First-principles data

## Al2O3, O migration by the vacancy mechanism, corundum, charge +2
r2SCAN meta-GGA results
remark: not checked against measurements
energy barrier of the second-shortest elementary jump (2.62 Å): 1.88 eV

## W2S3Se (space group Cm), +2.4% biaxial strain in the (100) plane
r²SCAN+D3(BJ) results
hole effective mass m<sub>h</sub>* harmonically averaged over directions: 0.606 m0
energy difference ΔE with respect to the unstrained lattice: 18.29 meV per atom
mean in-plane stress (negative in compression): 6.420 GPa

## Ta-Nb compound Ta<sub>5</sub>Nb<sub>2</sub> (space group I4/mmm)
r2SCAN meta-GGA results
5d orbital population per Ta atom (occupied states): 4.0
centre of gravity of the occupied Ta 5d states with respect to the Fermi energy: -1.71 eV
4d orbital population per Nb atom (occupied states): 4.3
centre of gravity of the occupied Nb 4d states with respect to the Fermi energy: -1.66 eV

## YTa<sub>3</sub>N<sub>6</sub> (yttrium tantalum nitride) (space group P2<sub>1</sub>/m)
r2SCAN meta-GGA results
atomisation energy per atom including spin-orbit effects: 6.91 eV atom⁻¹

## C<sub>14</sub>H<sub>8</sub>N<sub>2</sub>O<sub>9</sub>Ru<sub>3</sub> (space group P-1)
r²SCAN+rVV10 results
first-neighbor distance r(H–C): 1.08 Å
first-neighbor distance r(C–O): 1.14 Å
first-neighbor distance r(N–C): 1.34 Å
first-neighbor distance r(H–Ru): 1.79 Å
first-neighbor distance r(Ru–C): 1.87 Å

## Fe-Ni-Cd compound FeNi<sub>4</sub>Cd<sub>3</sub> (space group P4/mmm)
DFT (PBEsol) results
net spin moment: 0.47 μB/atom

## CsCrPuO<sub>6</sub> (cesium chromium plutonium oxide) (space group Imma)
r²SCAN+U results
5f orbital population per Pu atom (occupied states): 4.7
centre of gravity of the occupied Pu 5f states with respect to the Fermi energy: -2.95 eV
2p orbital population per O atom (occupied states): 4.6
centre of gravity of the occupied O 2p states with respect to the Fermi energy: -3.37 eV

## Cl<sub>3</sub>OV (space group Pnma)
r²SCAN+rVV10 results
energy above hull (E<sub>hull</sub>): 7 meV per atom
cohesive energy (E<sub>coh</sub>): 4.03 eV atom⁻¹
mass density: 2.33 g/cm³

## In-Sn-Bi compound InSn<sub>2</sub>Bi (space group P4/mmm)
r²SCAN+rVV10 results
calculated E<sub>gap</sub> with SO coupling: 0.00 eV

## MoNaO<sub>8</sub>P<sub>2</sub> (space group P2<sub>1</sub>2<sub>1</sub>2<sub>1</sub>)
r²SCAN+U results
average net Bader charge per Na atom: 0.92 e
average net Bader charge per Mo atom: 2.71 e
average net Bader charge per P atom: 3.89 e
average net Bader charge per O atom: -1.42 e

## CuS<sub>2</sub>Se<sub>2</sub>V<sub>2</sub> (space group F-43m)
r2SCAN meta-GGA results
mean V spin magnetic moment including the spin polarization it induces: 1.54 μB

## P63/mmc Nb4AlC3(0001) on Fm-3m ZrN(100)
r²SCAN+rVV10 results
interfacial work of separation: 2.42 J m⁻²
minimum atom–atom distance between film and substrate: 2.55 Å
ΔΦ (Nb<sub>4</sub>AlC<sub>3</sub> relative to ZrN): 2.38 eV

## Y-Co-Ni compound Y<sub>3</sub>CoNi<sub>8</sub> (space group R-3m)
r2SCAN meta-GGA results
volume dependence of the magnetic moment, ∂ln m/∂ln V: 2.28
K: 135 GPa

## NbMnSi (space group P-62m)
r2SCAN meta-GGA results
compressive thermal stress along a per unit temperature rise in a fixed cell at 300 K: 3.5 MPa/K
temperature derivative of thermal pressure in the b direction at 300 K: 3.5 MPa/K
c-axis thermal pressure coefficient at 300 K: 3.6 MPa/K

## TlInCl<sub>2</sub> (thallium indium chloride) (space group P4/mmm)
HSE06 with spin-orbit coupling where it matters, averaged at 300 K results
HSE06 mean hole effective mass m<sub>h</sub>*: 0.38 m0

## AlB<sub>3</sub>P<sub>4</sub> (space group Cm)
r2SCAN meta-GGA results
mass density: 2.760 g/cm³
average nearest-neighbor distance ⟨d<sub>NN</sub>⟩: 2.025 Å
lattice constant a: 12.63 Å
cell length b: 3.334 Å
unit-cell parameter c: 5.887 Å
β (conventional cell): 117.2 degrees

## N<sub>7</sub>P<sub>3</sub>Sr<sub>3</sub> (space group P2/c), holes
r²SCAN + SOC results
Seebeck coefficient (1e+18 cm⁻³ doping, 600 K): 723 μV K⁻¹
Seebeck coefficient (1e+19 cm⁻³ doping, 600 K): 524 μV K⁻¹
Seebeck coefficient (1e+20 cm⁻³ doping, 600 K): 326 μV K⁻¹
Seebeck coefficient (1e+21 cm⁻³ doping, 600 K): 133 μV K⁻¹

## Ba2Nb5O9 (space group P4/mmm)
r2SCAN meta-GGA results
phonon band centre: 315 cm^-1
Debye temperature from the mean phonon frequency: 605 K
widest phononic band gap: 7 cm^-1
phonon zero-point energy E<sub>ZP</sub>: 58.6 meV per atom
mass-specific isochoric heat capacity at 298 K: 0.365 J g⁻¹ K⁻¹

## Zn-Al compound ZnAl<sub>5</sub> (space group P4/mmm)
r2SCAN meta-GGA results
R(450 nm): 89 %
R(550 nm): 88 %
R(633 nm): 83 %
R(650 nm): 80 %

## MgZnTi2O6 (space group R3), at 300 K
r2SCAN meta-GGA results
third-order anharmonic force in classically sampled thermal configurations as a percent of the harmonic force: 15
four-phonon share of heat-carrying phonon scattering in per cent: 9
coherences' conductivity κ<sub>C</sub> as a percentage of total lattice thermal conductivity: 9

## C<sub>17</sub>H<sub>11</sub>ClO<sub>2</sub> (space group P2<sub>1</sub>)
r²SCAN+rVV10 results
shear modulus: 4.7 GPa
Young's modulus: 12.4 GPa
Poisson coefficient: 0.32
mass density: 1.47 g/cm³
K: 11.1 GPa
Ranganathan–Ostoja-Starzewski anisotropy index: 1.9

## Ge<sub>3</sub>S<sub>2</sub>SeY<sub>6</sub> (space group C2/m)
r2SCAN meta-GGA results
optical absorption per unit volume of a small spherical particle in water between 400 and 700 nm: 16 μm²/μm³
optical absorption per unit volume of a small spherical particle in water between 700 and 1350 nm: 6.9 μm²/μm³

## Ba-Ag-Al compound BaAg<sub>2</sub>Al (space group R-3m)
HSE06 hybrid DFT results
bulk modulus K: 41 GPa

## C<sub>12</sub>H<sub>14</sub>N<sub>2</sub>O<sub>4</sub>S (space group Pc)
r²SCAN+rVV10 results
first-neighbor distance r(H–O): 1.01 Å
first-neighbor distance r(H–N): 1.02 Å
first-neighbor distance r(C–H): 1.08 Å
first-neighbor distance r(C–O): 1.22 Å
first-neighbor distance r(C–N): 1.32 Å
NN C–C separation: 1.37 Å

## ScPdGe (scandium palladium germanide) (space group P-62m)
r2SCAN meta-GGA results
ρ (I ∥ a) at 300 K: 68 micro-ohm cm
ρ<sub>c</sub>(300 K): 32 micro-ohm cm

## Al<sub>2</sub>Co<sub>2</sub>Cu<sub>2</sub>HfTi (space group P-4m2)
r2SCAN meta-GGA results
V<sub>zz</sub>(Cu): 0.10 ×10²¹ V/m²
EFG asymmetry parameter η at the Cu site: 0.01
magnitude of C<sub>Q</sub>(Cu): 0.543 MHz
Cu NQR frequency ν<sub>NQR</sub> (highest line): 0.272 MHz

## Cu<sub>3</sub>Co<sub>3</sub>Te<sub>8</sub> (copper cobalt telluride) (space group R-3m)
r2SCAN meta-GGA results
imaginary dielectric function ε<sub>2</sub> (interband only) at 0.5 eV: 32
imaginary dielectric function ε<sub>2</sub> (interband only) at 0.75 eV: 28
imaginary dielectric function ε<sub>2</sub> (interband only) at 1 eV: 27
imaginary dielectric function ε<sub>2</sub> (interband only) at 1.25 eV: 16
imaginary dielectric function ε<sub>2</sub> (interband only) at 1.5 eV: 18
imaginary dielectric function ε<sub>2</sub> (interband only) at 2 eV: 17

## Bi<sub>3</sub>PtO<sub>7</sub> (bismuth platinum oxide) (space group C222<sub>1</sub>), (001) face, Bi<sub>2</sub>O<sub>3</sub>-terminated, with 2 O beneath
r2SCAN meta-GGA results
work function φ: 4.68 eV

## Nb-W compound NbW<sub>3</sub> (space group Fm-3m)
r2SCAN meta-GGA results
plasma energy: 7.03 eV
root mean square (RMS) electron velocity on the Fermi surface: 8.61 ×10⁵ m/s
λ × ρ<sub>0</sub>: 9.33 ×10⁻¹⁶ Ω m²

## Pd-Ga-Sn compound PdGaSn (space group F-43m)
r2SCAN meta-GGA results
remark: metallic, and in good metals electrons carry most of the heat
K/μ: 3.96
v<sub>l</sub>: 3.96 km s⁻¹
transverse wave speed c<sub>T</sub>: 1.72 km s⁻¹
Debye velocity: 1.94 km s⁻¹
Θ<sub>D</sub>: 214 K
minimum lattice contribution to the thermal conductivity: 0.56 W/mK

## Mg-Ru-Rh-Sn compound Mg<sub>3</sub>RuRh<sub>2</sub>Sn<sub>3</sub> (space group P-62m), (10-10) face, 13.0 Å thick film
DFT (PBEsol) results
work function φ: 4.27 eV

## Bi3AlSb2O11 (space group Pc)
r2SCAN meta-GGA results
5s orbital population per Sb atom (occupied states): 0.7
Sb 5s-band center vs. VBM (occupied states): -8.41 eV
5p orbital population per Sb atom (occupied states): 1.1
Sb 5p-band center vs. VBM (occupied states): -5.01 eV
2p orbital population per O atom (occupied states): 5.0
O 2p-band center vs. VBM (occupied states): -2.69 eV